Calculated properties

Mg4MnTe5 (I-4) / r²SCAN+rVV10 / hole mass (in the ab plane): 2.0 m_e / hole mass (along c): 1.3 m_e